DFT results

| formula | space group | case | method | remark | result | experimental value |
|---|---|---|---|---|---|---|
| bismuth nickel manganese oxide | C2/c | - | r2SCAN+U | - | conduction-band effective mass 0.65 m0 | - |
| calcium rhodium oxide (CaRh₂O₄) | Pnma | - | DD-r2SCANH with spin-orbit coupling | - | calculated bandgap 2.54 eV | - |
| YPSe₂S₂ | P1̄ | temp. 300 K | r2SCAN+rVV10 | - | lattice thermal conductivity along the a axis within a single 100 nm grain 2.1 W/mK; lattice thermal conductivity κ_L of an individual 100 nm crystallite along the b axis 1.8 W/mK; c-axis κ_ph within one 100 nm crystallite 0.58 W/mK | - |
| GaBNSb | P3m1 | - | DFT-PBEsol | without LO-TO splitting | top zone-centre optical mode 843 1/cm | - |
| perovskite-type PrRh₃B | - | - | DFT-r2SCAN | - | density 9.98 g/cm3; energy relative to competing phases -48 meV atom⁻¹; total DOS at the Fermi energy 0.55 per eV per atom | - |
| potassium sodium iridium chloride (KNa₂IrCl₆) | R3 | - | r2SCAN+rVV10 | - | m_e* (∥ ab) 8.3 m0; effective electron mass in the c direction 7.8 m0 | - |
| Ag-Au-Zn compound Ag₂Au₃Zn₂ | C2/m | - | DFT-r2SCAN | - | reflectance at 450 nm 61 %; reflectance at 550 nm 77 %; reflectance at 633 nm 86 %; reflectance at 650 nm 87 % | - |
| FrAg(NO₃)₂ | C2/m | - | DFT-r2SCAN | - | formation enthalpy -0.68 eV atom⁻¹ | - |
| Y-Ni-Sn compound Y₃NiSn₂ | Pnma | - | r2SCAN+rVV10 | - | formation enthalpy -0.79 eV atom⁻¹ | - |
| potassium cerium plutonium selenide (K₄Ce₃PuSe₈) | R3̄m | - | r2SCAN+rVV10 | - | E_above_hull 1 meV atom⁻¹; E_coh per atom 4.61 eV atom⁻¹; density 4.89 g/cm3; formation energy with SOC -1.972 eV atom⁻¹ | - |
| Ba2InRhO6 | Fm-3m | - | DFT-r2SCAN | - | barium electric field gradient (V_zz) 0.00 ×10²¹ V/m²; indium electric field gradient (V_zz) 0.00 ×10²¹ V/m²; rhodium electric field gradient (V_zz) 0.00 ×10²¹ V/m²; oxygen electric field gradient (V_zz) 11.4 ×10²¹ V/m²; asymmetry parameter of the electric field gradient at O 0.00; magnitude of C_Q(O) 7.05 MHz | - |
| 2H-LiTaSe₂ | - | temperature: 300, mass of: Li, mass: 1.0 | Boltzmann equation in r2SCAN+rVV10, with Li's mass set to 1 | - | coherence fraction κ_C/(κ_P + κ_C) at room temperature from r2SCAN BTE calculations with one element's mass modified 0.46 %; relative weight of four-phonon processes in the scattering of heat-conducting phonons at room temperature after changing the mass of one atomic species (r2SCAN Boltzmann transport) 4.3 %; mean free path Λ_50 at which the normalized cumulative κ_lat reaches 0.5 (r²SCAN BTE, one element's mass modified, T = 300 K) 58.2 nm; r2SCAN phonon thermal conductivity in the a direction at room temperature from Boltzmann transport theory with one element's mass artificially altered 16.69 W/mK; b-direction κ_ph at room temperature from the Peierls–Boltzmann equation at the r²SCAN level, with one element assigned a different atomic mass 16.69 W/mK; κ_L along c at room temperature (r2SCAN BTE, mass of one atomic species changed) 5.13 W/mK | - |
| LiIn2Al3S8 | Imm2 | - | r2SCAN+rVV10 | - | atomic volume 19.6 A^3/atom | - |
| Cs₂(PF₆)F₂ | C2/m | - | DFT-r2SCAN | - | Bader volume averaged over Cs sites 36.7 Å3; Bader volume averaged over P sites 2.1 Å3; Bader volume averaged over F sites 16.1 Å3 | - |
| magnesium mercury telluride (MgHg₂Te₃) | Cmc2₁ | - | HSE06 with spin–orbit coupling | - | Seebeck coefficient S_a of the undoped material at 600 K -511 μV K⁻¹; Seebeck coefficient S_a of the undoped material at 900 K -340 μV K⁻¹; Seebeck coefficient S_b of the undoped material at 600 K -507 μV K⁻¹; Seebeck coefficient S_b of the undoped material at 900 K -338 μV K⁻¹; S_c (undoped, 600 K) -580 μV K⁻¹; S_c (undoped, 900 K) -377 μV K⁻¹ | - |
| Sr2RhMoO6 | I4/m | - | r2SCAN+U | - | shear elastic modulus 72 GPa; E-modulus 190 GPa | - |
| sodium strontium bismuth hydride (Na₂SrBiH) | P4/mmm | - | r2SCAN+rVV10 | - | hydrogen electric field gradient (V_zz) 0.107 ×10²¹ V/m²; asymmetry parameter of the electric field gradient at H 0.00; magnitude of C_Q(H) 0.0074 MHz; frequency of the uppermost H NQR line 0.0056 MHz | - |
| film of Zr₃AlN(001) (Cmcm) on AlN(101̄0) (P6₃mc) | - | - | r2SCAN+rVV10 with HSE06 band edges | this method failed a lab check: a barrier's change between two metals on one substrate | Schottky barrier Φ_n 2.46 eV; Schottky barrier Φ_p 3.19 eV | - |
| cesium nickel fluoride (Cs₇Ni₄F₁₅) | P2₁/c | - | r2SCAN+U and HSE06 | - | high-frequency dielectric constant 2.33; vibrational part of the static dielectric constant 4.20; refractive index 1.53; birefringence δ 0.009; normal-incidence reflectivity from ε_∞ 0.043; electronic dipole polarizability 36.0 Å³ per formula unit | - |
| barium scandium nickel silicide (BaScNi₂Si₂) | P4mm | - | DFT-HSE06 | without LO-TO splitting | top zone-centre optical mode 328 1/cm | - |
| La4Cu2O | I4/mmm | - | DFT-r2SCAN | - | La 5d PDOS at E_F (states/eV/La atom) 1.16; La 4f PDOS at E_F (states/eV/La atom) 0.089; Cu 3d PDOS at E_F (states/eV/Cu atom) 0.14; O 2p PDOS at E_F (states/eV/O atom) 0.040 | - |
| TaC | P63/mmc | - | DFT-PBEsol | - | ρ × λ 24.0 10⁻¹⁶ Ω m²; resistivity times electron mean free path along the axis where the product is smallest 23.5 10⁻¹⁶ Ω m²; resistivity–mean free path product along the least favorable axis 24.2 10⁻¹⁶ Ω m²; spin polarization P of the electric current (P < 0 for minority spin) 0.00 % | - |
| TiSi₂(001) (Fddd)/La₂O₂Se(0001) (P3̄m1) junction | - | - | r2SCAN+rVV10 | this method failed a lab check: work of separation | ideal work of separation (W_sep) 1.55 J m⁻² | - |
| PtSi on Ge(111) | - | - | DFT-r2SCAN | - | specific interface energy γ_i 0.51 J m⁻² | - |
| PtRhSbO₆ | P3̄1c | - | DFT-r2SCAN | - | shortest Sb–O distance 1.99 Å; shortest Pt–O distance 2.01 Å; shortest Rh–O distance 2.07 Å | - |
| MgTi₂Pt₂CuZn₂ | P4̄m2 | - | DFT-r2SCAN | - | magnesium electric field gradient (V_zz) 0.09 ×10²¹ V/m²; asymmetry parameter of the electric field gradient at Mg 0.00; magnitude of C_Q(Mg) 0.435 MHz; frequency of the uppermost Mg NQR line 0.130 MHz; titanium electric field gradient (V_zz) 0.10 ×10²¹ V/m²; asymmetry parameter of the electric field gradient at Ti 0.50 | - |
| Tl2HgSnTe4 | I-42m | holes | HSE06 with spin–orbit coupling | - | (S²σ/τ)_max at room temperature 3.2 ×10¹⁰ W/(m K² s); (S²σ/τ)_max at T = 600 K 8.5 ×10¹⁰ W/(m K² s); (S²σ/τ)_max at T = 900 K 16 ×10¹⁰ W/(m K² s) | - |
| bismuth(III) sulfide | P6₃mc | - | r2SCAN+rVV10 | - | formation enthalpy -0.42 eV atom⁻¹ | Bi2S3 (orthorhombic, Pnma): formation enthalpy = -143.1 kJ/mol, or -0.2966 eV/atom (298 K) |
| Sc₂Ag₂Cu₂InGa | P4̄m2 | 1/1 superlattice | PET-MAD-S 1.6 (machine-learned potential) | - | B_0 91 GPa | - |
| PtP₂O₆ | Pmna | temp. 600 K | DFT-r2SCAN | - | phonon thermal conductivity (κ_ph) 7.9 W/mK; lattice thermal conductivity without isotope scattering 7.9 W/mK; phonon thermal conductivity for a grain size of 100 nm 5.6 W/mK; phonon thermal diffusivity 3.1 mm²/s; C_V per unit volume 2.57 MJ/(m³ K); anharmonic linewidth/frequency (heat-capacity-weighted, %) 2.2 | - |
| iron gallium boride (Fe₆Ga₂B) | Fm3̄m | double counting: fixed, bands: pbesol, kelvin: 600 | PBEsol+DMFT at 600 K with a fixed double counting, paramagnetic | - | DMFT spectral gap in the paramagnetic state 0.0 eV; correlation-induced mass enhancement calculated with DMFT 3.31; Sommerfeld parameter γ per f.u. in dynamical mean-field theory (DMFT) 235.7 mJ/(mol K²); largest long-lived local moment of the paramagnet along a single axis from dynamical mean-field theory 1.41 Bohr magnetons; maximum root-mean-square z component of the instantaneous local moment in DMFT 2.16 Bohr magnetons | - |
| CsTlTaSI₅ | Imm2 | - | DFT-HSE06 | - | formation enthalpy -0.98 eV atom⁻¹ | - |